First-principles data

| crystal | symmetry | case | method | remark | substitution energy E_sub [eV] |
|---|---|---|---|---|---|
| L21 AlHfNi2 | - | substitutional Zr on the Hf site, sublattice concentration 1/8 | SevenNet-0 (machine-learned potential) | - | 0.18 |
| PdTa | P4/nmm | substitutional Ga on the Ta site, sublattice concentration 1/16 | MACE-MPA-0 (machine-learned potential) | - | 0.11 |
| Cd3Mg3S4Te2 | P3m1 | substitutional Sb on the Te site (next to 3 Cd and 1 Mg), sublattice concentration 1/8 | DFT (LDA) | doubtful: it includes the strain energy of another functional's geometry | 1.24 |
| GaMn3 | P21/m | substitutional Pb on the Ga site, sublattice concentration 1/8 | MACE-MPA-0 (machine-learned potential) | doubtful | 2.04 |
| CFeLaN | P4/nmm | substitutional Co on the Fe site, sublattice concentration 1/8 | r2SCAN-L | doubtful: it includes the strain energy of another functional's geometry | -0.37 |
| O6OsRa2Y | Fm-3m | substitutional S on the O site, sublattice concentration 1/18 | hybrid DFT (HSE06) | not the ground state; doubtful: it includes the strain energy of another functional's geometry | 3.35 |
| ZrB2 | P-3m1 | Ni substituting for Zr, 1 in 18 | DFT (LDA) | doubtful: it includes the strain energy of another functional's geometry | 4.95 |
| Co3Si2Zr | P6/mmm | substitutional Ga on the Si site, sublattice concentration 1/12 | PET-OMAD-S (machine-learned potential) | - | 1.26 |
| AuCu | R-3m | substitutional Ni on the Au site, sublattice concentration 1/16 | hybrid DFT (HSE06) | - | 0.43 |
| VMo7 | R-3m | Hf substituting for V, 1 in 4 | PET-OMat-S (machine-learned potential) | - | 0.16 |
| CuS3ScSn | P21/m | substitutional Cd on the Cu site, sublattice concentration 1/6 | DFT (r2SCAN) | - | 1.34 |
| tetragonal ADA (AsH6NO4) | - | substitutional S on the N site, sublattice concentration 1/4 | r2SCAN+D3(BJ)-ATM | doubtful: the cell's symmetry or starting geometry may have kept it from a lower structure | 4.24 |
| Sb2Se2Te | R-3m | substitutional P on the Se site, sublattice concentration 1/14 | rVV10 | - | 1.10 |
| Ru2Al3 | I4/mmm | Ta substituting for Ru, 1 in 10 | rev-vdW-DF2 | doubtful: it includes the strain energy of another functional's geometry | 1.71 |
| AuI | Cmme | S substituting for I, 1 in 16 | HSE06+D3(BJ) | doubtful: it includes the strain energy of another functional's geometry | 1.38 |
| CMoS | Cmc21 | substitutional Cl on the S site, sublattice concentration 1/12 | DFT-PBEsol | - | 2.31 |
| alpha-silver gallate | - | substitutional Ge on the O site, sublattice concentration 1/14 | hybrid DFT (HSE06) | doubtful: it includes the strain energy of another functional's geometry | 7.02 |
| Al4Ge2La3 | C2/m | substitutional Bi on the Ge site, sublattice concentration 1/6 | DFT-PBEsol | - | 0.84 |
| YScHf2P4 | P2/m | As substituting for P (next to 3 Hf, 1 Sc and 2 Y), 1 in 16 | TM | doubtful: it includes the strain energy of another functional's geometry | 0.43 |
| molybdenum mononitride | P63/mmc | substitutional Hf on the Mo site (site 1 of 2), sublattice concentration 1/36 | MACE-MPA-0 (machine-learned potential) | - | -1.95 |
| Ag2FeGeSe4 | Pm | substitutional Sb on the Ge site, sublattice concentration 1/4 | SevenNet-l3i5 (machine-learned potential) | - | 0.54 |
| ordered Ta1.5Nb0.5VC3 | P4mm | substitutional Ti on the vanadium site (site 1 of 2), sublattice concentration 1/8 | MACE-MPA-0 (machine-learned potential) | - | -1.66 |
| CuIn3Pd12 | P4/mmm | substitutional Sn on the In site (site 1 of 2), sublattice concentration 1/6 | DFT-PBEsol | - | -0.34 |
| Ga2RhSr6 | P31m | substitutional In on the Ga site, sublattice concentration 1/6 | DFT-PBEsol | - | -0.22 |
| C2Ga2TaTi3 | P3m1 | substitutional Cl on the C site (next to 6 Ti), sublattice concentration 1/8 | hybrid DFT (HSE06) | doubtful | 2.27 |
| ordered In0.5Al0.5S | Ima2 | substitutional Zn on the Al site, sublattice concentration 1/8 | PET-OMat-S (machine-learned potential) | - | 1.25 |
| SSe2Zn3 | Cm | substitutional As on the Se site (site 1 of 4), sublattice concentration 1/12 | MACE-MPA-0 (machine-learned potential) | - | 1.56 |
| Mg2Cu3Ge | R-3m | As substituting for Ge, 1 in 4 | vdW-DF-cx | doubtful: it includes the strain energy of another functional's geometry | 0.18 |
| Mg4LaZn8 | C2/m | Cd substituting for Mg, 1 in 8 | DFT-PBEsol | - | -0.01 |
| ordered Sn0.5Ge0.5 | P-4m2 | substitutional Sb on the Sn site (site 1 of 2), sublattice concentration 1/16 | DFT (r2SCAN) | doubtful | 0.26 |
| GeHfRu | Cc | substitutional As on the Ge site (next to 3 Hf and 6 Ru), sublattice concentration 1/12 | MACE-MPA-0 (machine-learned potential) | - | -0.10 |
| HfMoN | P3m1 | substitutional C on the N site, sublattice concentration 1/9 | SCAN+rVV10 | doubtful: it includes the strain energy of another functional's geometry | 0.96 |